Calculated properties

We ran r²SCAN on the orthorhombic MnAlB (010) surface (Cmcm) (slab: large) and found that its adsorption energy of H by r2SCAN is -0.41 eV, its adsorption energy of N by r2SCAN is -1.01 eV and its adsorption energy of H less that of N by r2SCAN is 0.60 eV. We ran r²SCAN on the monoclinic MgZr$_4$N (100) surface (C2/c) and found that its adsorption energy of H by r2SCAN is -1.18 eV. When the tetragonal MgPd$_2$Ga (114) surface (I4/mmm) (slab: large) is calculated with r²SCAN, the adsorption energy of H by r2SCAN is -0.40 eV, the adsorption energy of CO by r2SCAN is -0.84 eV and the adsorption energy of H less that of CO by r2SCAN is 0.44 eV. We ran r²SCAN on the monoclinic NiAu$_{26}$HgTl$_{14}$As$_4$P$_{24}$ (001) surface (Pm) (slab: large) and found that its adsorption energy of H by r2SCAN is 0.03 eV, its adsorption energy of CO by r2SCAN is -1.23 eV and its adsorption energy of H less that of CO by r2SCAN is 1.26 eV. We ran r²SCAN on the tetragonal Mn$_2$FeGa$_2$Al (113) surface (P4/nmm) (slab: large) and found that its adsorption energy of H by r2SCAN is -0.39 eV.